Formula, Space group, Method, Result
Ta3Zn2N, "P4_132, no. 213", SevenNet-0 (machine-learned potential), unit cell volume 340.3 Å³; number of atoms in the cell 24
TaMoCo3Cu, R3m, r2SCAN+rVV10, "unit cell volume (hexagonal axes, 18 atoms) 228.5 Å³; volume per atom 12.69 Å³"
Zr3TiSn, P21/c, r²SCAN, unit cell volume 433.2 Å³; number of atoms in the cell 20
HfSnS4, "Imma, no. 74", GGA-PBE, unit cell volume 580.2 Å³; number of atoms in the cell 24
LiAg2NbSe2S2, "P2, no. 3", PET-OMat-S (machine-learned potential), unit cell volume 232.3 Å³; number of formula units Z 1
zincblende boron nitride, -, r2SCANh, unit cell volume (Z = 4) 46.72 Å³; volume per atom 5.840 Å³
HfCo5, "Cmmm, no. 65", SevenNet-0 (machine-learned potential), unit cell volume (12 atoms) 145.8 Å³; volume per atom 12.15 Å³
CrNiAs, "P-62m, no. 189", LDA, unit cell volume 107.4 Å³; number of formula units Z 3
Ru2TiCN2, "I4/mmm, no. 139", PET-OMat-S (machine-learned potential), unit cell volume 118.7 Å³; number of atoms in the cell 12
Cs3AgCoO4, "C2/m, no. 12", r²SCAN, unit cell volume (Z = 4) 949.7 Å³; volume per atom 26.38 Å³
Lu2Ni12P7, "P-6, no. 174", PET-OMAD-S (machine-learned potential), unit cell volume (21 atoms) 249.2 Å³; volume per atom 11.87 Å³
LuY3S6, "P2_1/m, no. 11", r2SCAN+rVV10, unit cell volume 421.4 Å³; number of formula units Z 2; volume per atom 21.07 Å³
La2MgPb, "Fm-3m, no. 225", HSE, unit cell volume (Z = 4) 500.1 Å³
IrCoZn6, "Pmm2, no. 25", HSE, unit cell volume (Z = 1) 107.2 Å³
InSb2Se3, "P-3m1, no. 164", r2SCAN+rVV10, unit cell volume (12 atoms) 330.1 Å³
magnesium telluride, "R-3m, no. 166", r2SCAN+D3(BJ), unit cell volume (hexagonal axes) 394.4 Å³; number of formula units Z 6
PtFeRu2O6, Cmmm, PBE+U, unit cell volume (20 atoms) 231.2 Å³
Ca3Tm12H4O12F14, "P-3m1, no. 164", r²SCAN, unit cell volume 559.8 Å³; number of atoms in the cell 45
hexagonal iron monogermanide, "P6/mmm, no. 191", r2SCAN+rVV10, unit cell volume 87.86 Å³; number of atoms in the cell 6
Lu2TaMnC3, "Cm, no. 8", r²SCAN, unit cell volume (Z = 2) 197.5 Å³
TaVPt2, C2/m, GGA-PBEsol, unit cell volume 238.7 Å³; number of atoms in the cell 16
rutile osmium(IV) oxide, -, r²SCAN, unit cell volume (Z = 2) 63.71 Å³
TaIrCuIn, F-43m, PET-OMat-S (machine-learned potential), unit cell volume (16 atoms) 259.7 Å³
HP-LaPdSn, -, HSE, unit cell volume (9 atoms) 215.1 Å³
Ti7MoN8, "Fm-3m, no. 225", r2SCAN+rVV10, unit cell volume (64 atoms) 607.4 Å³
manganese trihydroxide, "Cc, no. 9", r2SCAN+U+rVV10, unit cell volume (28 atoms) 206.9 Å³
Ga3AsP2, P4mm, GFN1-xTB (tight binding), unit cell volume 117.8 Å³; number of atoms in the cell 6
V2MoSi2, P4/mbm, PET-OMat-S (machine-learned potential), unit cell volume 136.1 Å³; number of atoms in the cell 10
BaSnP2S6, "Pc, no. 7", r2SCAN+rVV10, unit cell volume 494.4 Å³; number of formula units Z 2
VWCN, P3m1, GGA-PBEsol, unit cell volume 76.08 Å³; number of formula units Z 2
Ga7As4Sb3, R3m, GGA-PBEsol, "unit cell volume (hexagonal axes, 42 atoms) 1057 Å³"
NiIrPt2, R3m, r²SCAN, "unit cell volume (hexagonal axes, Z = 3) 168.7 Å³"